Simulation summary

Crystal; Symmetry; System; Functional; Result
TiNiGe; R3m, No. 160; -; r2SCAN; magnetization M 0.00 μB per atom
Rb2TiTaTe6; P2/c, No. 13; -; r²SCAN+rVV10; "D_calc 5.78 g/cm3; cohesive energy (E_coh) 3.78 eV atom⁻¹; N(E_F) 0.52 per eV per atom"
TiBi2AlO6; R-3; (11-20) surface, 11.1 Å film; LDA; E_vac − E_CBM 4.05 eV
antifluorite Li2S; Fm-3m; -3% uniaxial strain along [111]; PBE0@PBE; calculated lowest direct band-gap energy E_dir 6.059 eV